{"compound": "Cs2Tl2V2O7", "space_group": "P-3m1", "method": "hybrid DFT (HSE06)", "calculated bandgap [eV]": 3.47}
{"compound": "c-Si", "method": "hybrid DFT (HSE06)", "calculated bandgap [eV]": 1.21, "expt.": "band gap = 1.1 eV (diamond structure, 0 K)"}